First-principles data

According to r²SCAN with spin–orbit coupling, gamma-dysprosium(III) hydride (remark: The undoped crystal's own electrons and holes change the coefficient by 10 μV/K or more up to 10¹⁹ per cm³ at 300 K, up to 10¹⁹ at 600 K and up to 10²⁰ at 900 K, and the second set's often at heavier doping and lower temperature too. Those values hang on the gap, and on giving electrons and holes the same relaxation time. r2SCAN can close a real gap. In the DFT code and without spin-orbit coupling, HSE06 gives these bands a gap of 0.22 eV) has a σ<sub>aa</sub>/τ at zero doping and T = 300 K of 1.3 ×10¹⁸ per Ω m s, a σ<sub>aa</sub>/τ at zero doping and T = 600 K of 2.6 ×10¹⁸ per Ω m s, a σ<sub>aa</sub>/τ at zero doping and T = 900 K of 4.3 ×10¹⁸ per Ω m s, an intrinsic c-axis conductivity per unit relaxation time (σ<sub>c</sub>/τ) at T = 300 K of 1.3 ×10¹⁸ per Ω m s, an intrinsic c-axis conductivity per unit relaxation time (σ<sub>c</sub>/τ) at T = 600 K of 2.7 ×10¹⁸ per Ω m s and an intrinsic c-axis conductivity per unit relaxation time (σ<sub>c</sub>/τ) at T = 900 K of 4.4 ×10¹⁸ per Ω m s. At the r²SCAN level, Zr5Sn3 (space group P63/mcm) shows a density of 7.40 g/cm3, a ΔE vs. competing phases of -29 meV atom⁻¹, an atomisation energy per atom of 5.39 eV/atom and a DOS at the Fermi level of 0.48 per eV per atom. At the r²SCAN+rVV10 level, K<sub>2</sub>NiTiS<sub>4</sub> (space group C2/c, #15) shows an effective electron mass in the c direction of 12 m_0. At the rVV10 level, a sheet of Hf4ZrS5Se5 (space group Cm) (1 layer) shows a surface ionization potential of 5.9 eV.